Calculated properties

Ba4Sb2Se in I-42d by r2SCAN+rVV10 => unit cell volume (28 atoms) 1087 Å³, volume per atom 38.83 Å³
Co2TiZrSb2 in P-4m2 by r²SCAN => unit cell volume 106.2 Å³, number of atoms in the cell 6, volume per atom 17.70 Å³
MnHP2O7 in P21/c by r2SCAN+U => cell volume (44 atoms) 493.2 Å³
RhLa2 in R-3m by vdW-DF3-opt2 => cell volume (hexagonal axes) 275.2 Å³, number of formula units Z 3
Ga2NaCsCl8 in R-3 by r2SCAN+rVV10 => unit-cell volume (hexagonal axes) 989.3 Å³, number of formula units Z 3
TaBaN2 in P4/nmm by r²SCAN => volume of the conventional unit cell 137.8 Å³, number of atoms in the cell 8
Ti3SiO in Pm-3m by AM05 => volume of the unit cell (5 atoms) 65.20 Å³
CuZn2GeO4 in R3m by GGA-PBEsol => unit-cell volume (hexagonal axes) 289.4 Å³, number of atoms in the cell 24, volume per atom 12.06 Å³
Ti2Ni2In in P4/mbm by r²SCAN => conventional cell volume 147.6 Å³, number of formula units Z 2, volume per atom 14.76 Å³
WMo3O12 in P1 by DFT-LDA => volume of the conventional unit cell 193.7 Å³, number of atoms in the cell 16
In3ScCl6 in P21/c by r2SCAN+rVV10 => volume of the conventional unit cell 1112 Å³, number of atoms in the cell 40, volume per atom 27.80 Å³
RhCo4Ir3 in P4mm by optPBE-vdW => cell volume V (8 atoms) 102.6 Å³